Formula	Symmetry	Theory	Lowest polar transverse optical phonon frequency ωTO [1/cm]
Na5Fe3Sb2O10	P1	derived from displacements and Berry phases for the dielectric response (r2SCAN+U)	88